DFT results

According to r²SCAN, Sc2TiO5 in Cmc21 (at 300 K) has a frequency at 50% cumulative lattice thermal conductivity for 100 nm grains of 104 cm^-1 and a frequency at 90% cumulative lattice thermal conductivity for 100 nm grains of 308 cm^-1.
At the r²SCAN level, aluminate sodalite Cd4Al6O12Te (temperature: 600 K) shows a frequency at 50% cumulative lattice thermal conductivity for 100 nm grains of 50 cm^-1 and a frequency at 90% cumulative lattice thermal conductivity for 100 nm grains of 350 cm^-1.
At the r²SCAN+rVV10 level, Cs2ZrSe3 in #63 (temperature: 300 K) shows a frequency at 50% cumulative lattice thermal conductivity for 100 nm grains of 110 cm^-1 and a frequency at 90% cumulative lattice thermal conductivity for 100 nm grains of 229 cm^-1.
At the r²SCAN level, KZn4SbO7 in #186 (temperature: 600 K) shows a frequency at 50% cumulative lattice thermal conductivity for 100 nm grains of 69 cm^-1 and a frequency at 90% cumulative lattice thermal conductivity for 100 nm grains of 162 cm^-1.
At the r²SCAN+U level, Ca3FeRhO6 in #167 (temperature: 600 K) shows a frequency at 50% cumulative lattice thermal conductivity for 100 nm grains of 96 cm^-1 and a frequency at 90% cumulative lattice thermal conductivity for 100 nm grains of 302 cm^-1.
According to r²SCAN+U, MnInCrO4 in #74 (temperature: 300 K) has a frequency at 50% cumulative lattice thermal conductivity for 100 nm grains of 88 cm^-1 and a frequency at 90% cumulative lattice thermal conductivity for 100 nm grains of 247 cm^-1.
According to r²SCAN, SrRuN3 in P2/m (at 300 K) has a frequency at 50% cumulative lattice thermal conductivity for 100 nm grains of 66 cm^-1 and a frequency at 90% cumulative lattice thermal conductivity for 100 nm grains of 219 cm^-1.
At the r²SCAN level, Ge(PO4)F in #62 (temperature: 600 K) shows a frequency at 50% cumulative lattice thermal conductivity for 100 nm grains of 99 cm^-1 and a frequency at 90% cumulative lattice thermal conductivity for 100 nm grains of 368 cm^-1.
At the r²SCAN level, Cs2Al2O(AsO4)2 in P-1 (at 300 K) shows a frequency at 50% cumulative lattice thermal conductivity for 100 nm grains of 52 cm^-1 and a frequency at 90% cumulative lattice thermal conductivity for 100 nm grains of 391 cm^-1.
At the r²SCAN level, KYSiS4 in #4 (temperature: 300 K) shows a frequency at 50% cumulative lattice thermal conductivity for 100 nm grains of 46 cm^-1 and a frequency at 90% cumulative lattice thermal conductivity for 100 nm grains of 182 cm^-1.
At the r²SCAN+rVV10 level, Ca2CdSb2 in #62 (temperature: 300 K) shows a frequency at 50% cumulative lattice thermal conductivity for 100 nm grains of 41 cm^-1 and a frequency at 90% cumulative lattice thermal conductivity for 100 nm grains of 183 cm^-1.
According to r²SCAN+U, In2MoSbO8 in #65 (temperature: 300 K) has a frequency at 50% cumulative lattice thermal conductivity for 100 nm grains of 120 cm^-1 and a frequency at 90% cumulative lattice thermal conductivity for 100 nm grains of 253 cm^-1.
At the r²SCAN+rVV10 level, Sr3TeS2 in P-3m1 (at 600 K) shows a frequency at 50% cumulative lattice thermal conductivity for 100 nm grains of 66 cm^-1 and a frequency at 90% cumulative lattice thermal conductivity for 100 nm grains of 124 cm^-1.
According to r²SCAN+U, monoclinic TiO in C2/m (at 300 K) has a frequency at 50% cumulative lattice thermal conductivity for 100 nm grains of 138 cm^-1 and a frequency at 90% cumulative lattice thermal conductivity for 100 nm grains of 266 cm^-1.
According to r²SCAN, BaAs2O6 in #193 (temperature: 300 K) has a frequency at 50% cumulative lattice thermal conductivity for 100 nm grains of 115 cm^-1 and a frequency at 90% cumulative lattice thermal conductivity for 100 nm grains of 354 cm^-1.
At the r²SCAN level, Zr2RuPtSb2 in I-42d (at 300 K) shows a frequency at 50% cumulative lattice thermal conductivity for 100 nm grains of 79 cm^-1 and a frequency at 90% cumulative lattice thermal conductivity for 100 nm grains of 168 cm^-1.
According to r²SCAN, CaSnIrO6 in #163 (temperature: 600 K) has a frequency at 50% cumulative lattice thermal conductivity for 100 nm grains of 75 cm^-1 and a frequency at 90% cumulative lattice thermal conductivity for 100 nm grains of 181 cm^-1.
According to r²SCAN, BiMgRuO6 in #163 (temperature: 300 K) has a frequency at 50% cumulative lattice thermal conductivity for 100 nm grains of 82 cm^-1 and a frequency at 90% cumulative lattice thermal conductivity for 100 nm grains of 231 cm^-1.
According to r²SCAN+rVV10, ZrW2O8 in #12 (temperature: 300 K) has a frequency at 50% cumulative lattice thermal conductivity for 100 nm grains of 55 cm^-1 and a frequency at 90% cumulative lattice thermal conductivity for 100 nm grains of 217 cm^-1.
At the r²SCAN+rVV10 level, MnSnTe2 in #166 (temperature: 300 K) shows a frequency at 50% cumulative lattice thermal conductivity for 100 nm grains of 52 cm^-1 and a frequency at 90% cumulative lattice thermal conductivity for 100 nm grains of 99 cm^-1.
At the r²SCAN level, Cu3NbSeS3 in #160 (temperature: 300 K) shows a frequency at 50% cumulative lattice thermal conductivity for 100 nm grains of 47 cm^-1 and a frequency at 90% cumulative lattice thermal conductivity for 100 nm grains of 73 cm^-1.
At the r²SCAN+rVV10 level, Rb6AlSb3 in P21/m (at 300 K) shows a frequency at 50% cumulative lattice thermal conductivity for 100 nm grains of 25 cm^-1 and a frequency at 90% cumulative lattice thermal conductivity for 100 nm grains of 81 cm^-1.
At the r²SCAN level, GeSi in #51 (temperature: 300 K) shows a frequency at 50% cumulative lattice thermal conductivity for 100 nm grains of 108 cm^-1 and a frequency at 90% cumulative lattice thermal conductivity for 100 nm grains of 230 cm^-1.
At the r²SCAN level, Dy2OS2 in #62 (temperature: 600 K) shows a frequency at 50% cumulative lattice thermal conductivity for 100 nm grains of 57 cm^-1 and a frequency at 90% cumulative lattice thermal conductivity for 100 nm grains of 197 cm^-1.
At the r²SCAN level, Mn2AlCr3Se8 in R-3m (at 600 K) shows a frequency at 50% cumulative lattice thermal conductivity for 100 nm grains of 59 cm^-1 and a frequency at 90% cumulative lattice thermal conductivity for 100 nm grains of 128 cm^-1.
At the r²SCAN level, Mg2SnO4 in #55 (temperature: 600 K) shows a frequency at 50% cumulative lattice thermal conductivity for 100 nm grains of 124 cm^-1 and a frequency at 90% cumulative lattice thermal conductivity for 100 nm grains of 382 cm^-1.
At the r²SCAN+U level, La3YFe4O12 in #6 (temperature: 600 K) shows a frequency at 50% cumulative lattice thermal conductivity for 100 nm grains of 65 cm^-1 and a frequency at 90% cumulative lattice thermal conductivity for 100 nm grains of 281 cm^-1.
At the r²SCAN+rVV10 level, TiGeTe6 in #12 (temperature: 300 K) shows a frequency at 50% cumulative lattice thermal conductivity for 100 nm grains of 42 cm^-1 and a frequency at 90% cumulative lattice thermal conductivity for 100 nm grains of 95 cm^-1.
According to r²SCAN, Ba3MgTaNbO9 in #156 (temperature: 600 K) has a frequency at 50% cumulative lattice thermal conductivity for 100 nm grains of 78 cm^-1 and a frequency at 90% cumulative lattice thermal conductivity for 100 nm grains of 338 cm^-1.
At the r²SCAN level, HfS2 in #11 (temperature: 300 K) shows a frequency at 50% cumulative lattice thermal conductivity for 100 nm grains of 71 cm^-1 and a frequency at 90% cumulative lattice thermal conductivity for 100 nm grains of 235 cm^-1.
At the r²SCAN+rVV10 level, SiSeS in #14 (temperature: 300 K) shows a frequency at 50% cumulative lattice thermal conductivity for 100 nm grains of 52 cm^-1 and a frequency at 90% cumulative lattice thermal conductivity for 100 nm grains of 203 cm^-1.
At the r²SCAN+rVV10 level, Cs6CaS4 in #186 (temperature: 300 K) shows a frequency at 50% cumulative lattice thermal conductivity for 100 nm grains of 20 cm^-1 and a frequency at 90% cumulative lattice thermal conductivity for 100 nm grains of 58 cm^-1.